| Crystal | Symmetry | System | Functional | Remark | Result |
|---|---|---|---|---|---|
| aluminum nitride (AlN) | P42/mnm | nitrogen vacancy (VN), in the growth that favours it most | r2SCAN with HSE06 band edges | - | defect formation energy at the valence band maximum (q = +3) -2.44 eV; defect formation energy at the valence band maximum (q = +1) -1.05 eV; defect formation energy at the valence band maximum (q = 0) 3.04 eV; defect formation energy at the valence band maximum (q = -1) 7.77 eV; defect formation energy at the valence band maximum (q = -2) 13.16 eV |
| TlInGeCl6 | P312 | - | r2SCAN+rVV10 | - | V_zz at the Tl nucleus -2.61 ×10²¹ V/m²; EFG asymmetry parameter η at the Tl site 0.00; V_zz at the In nucleus -0.28 ×10²¹ V/m²; EFG asymmetry parameter η at the In site 0.00; size of the In NMR quadrupolar coupling C_Q 5.26 MHz; highest pure quadrupole resonance frequency of indium 0.877 MHz |
| ZrOS | P213 | O vacancy, in the growth that favours it most | r2SCAN with HSE06 band edges | further charges may be stable | defect formation energy at the valence band maximum (q = +2) -2.64 eV; defect formation energy at the valence band maximum (q = +1) -0.94 eV; defect formation energy at the valence band maximum (q = 0) 1.32 eV |
| rock salt magnesium sulfide | - | sulfur vacancy diffusion, q = +2 | CCSD(T) embedded in RPA+ | not checked against measurements | migration energy for a single jump over the shortest distance (3.68 Å) 1.86 eV |
| SrLaSe2 | R-3m | - | r2SCAN+rVV10 | - | V_zz at the Sr nucleus -0.51 ×10²¹ V/m²; EFG asymmetry parameter η at the Sr site 0.00; size of the Sr NMR quadrupolar coupling C_Q 3.78 MHz; highest pure quadrupole resonance frequency of strontium 0.629 MHz; V_zz at the La nucleus -0.28 ×10²¹ V/m²; EFG asymmetry parameter η at the La site 0.00 |
| Sc7P3 | P63mc | - | r²SCAN | - | net magnetic moment μ 0.11 μB per atom |
| Sr4Sn3O10 | I4/mmm | (100) surface, ending in Sr4Sn3O10 over Sr4Sn3O10, from the bulk band edges | r²SCAN | - | E_vac − E_CBM 2.34 eV |
| Zr4GaGe7 | I-4m2 | - | r²SCAN | - | calculated energy band gap 0.00 eV |